DFT results

Task: estimate the r2SCAN+U result for V2Ac3LiO9 [C2].
Answer: average Li Bader charge 0.90 e, average Ac Bader charge 2.29 e, average V Bader charge 2.16 e and average O Bader charge -1.34 e

Q: What does r2SCAN+rVV10 give for C15H10BrNO2 [Cc]?
A: The average C Bader charge is 0.19 e, the average H Bader charge is 0.07 e, the average O Bader charge is -1.19 e, the average N Bader charge is -1.31 e and the average Br Bader charge is 0.09 e.

Q: What does r2SCAN give for SnAu8 [Immm]?
A: The average Au Bader charge is -0.11 e and the average Sn Bader charge is 0.88 e.

Q: What does r2SCAN give for CsBrF2 [R-3m]?
A: The average Cs Bader charge is 0.94 e, the average Br Bader charge is 0.39 e and the average F Bader charge is -0.66 e.

Task: estimate the r2SCAN result for Ba2AuIn2 [Amm2].
Answer: average Ba Bader charge 1.19 e, average Au Bader charge -1.10 e and average In Bader charge -0.64 e

Task: estimate the r2SCAN+rVV10 result for AgCsS4 [P212121].
Answer: average Cs Bader charge 0.83 e, average Ag Bader charge 0.38 e and average S Bader charge -0.30 e

Task: estimate the r2SCAN result for TiTaCAs [P63mc].
Answer: average Ti Bader charge 1.58 e, average Ta Bader charge 1.64 e, average C Bader charge -2.01 e and average As Bader charge -1.21 e

Task: estimate the r2SCAN result for La2CaSi6 [P6/mmm].
Answer: average Ca Bader charge 1.38 e, average La Bader charge 1.39 e and average Si Bader charge -0.69 e